Simulation summary

Task: estimate the hybrid DFT (HSE06) result for MgPd₂Zr [I4/mmm].
Answer: conventional cell volume (8 atoms) 138.4 Å³

Q: What does PET-OMat-S (machine-learned potential) give for Ni₄Ti₃ [R-3]?
A: The volume of the conventional unit cell (hexagonal axes) is 550.3 Å³, the number of formula units Z is 6 and the volume per atom is 13.10 Å³.

Q: What does LAK give for L12 Fe₃Ga [Pm-3m]?
A: The unit cell volume is 51.82 Å³ and the number of atoms in the cell is 4.

Task: estimate the r²SCAN+D3(BJ) result for zinc-blende CdSe [F-43m].
Answer: unit cell volume 227.0 Å³ and number of formula units Z 4

Task: estimate the PET-OMat-S (machine-learned potential) result for OSnZn₃ [Pm-3m].
Answer: unit-cell volume (5 atoms) 81.78 Å³

Q: What does DFT (r2SCAN) give for MnP-type nickel monosilicide?
A: The unit cell volume is 95.12 Å³ and the number of formula units Z is 4.

Q: What does DFT-PBEsol give for awaruite (FeNi₃)?
A: The unit cell volume is 42.43 Å³, the number of atoms in the cell is 4 and the volume per atom is 10.61 Å³.

Q: What does r²SCAN+rVV10 give for BeRb₂Se₂ [Ibam]?
A: The volume of the conventional unit cell is 576.6 Å³, the number of formula units Z is 4 and the volume per atom is 28.83 Å³.

Task: estimate the rev-vdW-DF2 result for CrNbS₂Se₂ [P3m1].
Answer: cell volume V (6 atoms) 113.3 Å³

Task: estimate the DFT-PBEsol result for B1 lithium hydride.
Answer: unit-cell volume (Z = 4) 63.04 Å³

Q: What does r²SCAN+U give for Bi2CuFeO6 [R3]?
A: The unit-cell volume (hexagonal axes, 30 atoms) is 362.7 Å³.

Q: What does PBE+U give for Mn2Os2O7 [Fd-3m]?
A: The unit cell volume (88 atoms) is 1031 Å³.

Q: What does hybrid DFT (HSE06) give for MgPb₂S₂Se [P-3m1]?
A: The volume of the conventional unit cell is 146.2 Å³ and the number of formula units Z is 1.

Task: estimate the SevenNet-0 (machine-learned potential) result for Sc4ZrTaCo6 [I4/mmm].
Answer: unit-cell volume (24 atoms) 366.7 Å³ and volume per atom 15.28 Å³

Task: estimate the HSE06+D3 result for Al₂BrITe₂ [Cm].
Answer: unit cell volume (12 atoms) 439.5 Å³

Task: estimate the r²SCAN-L result for Mn5Si3-type Si₃Zr₅ [P6₃/mcm].
Answer: unit cell volume 307.7 Å³ and number of formula units Z 2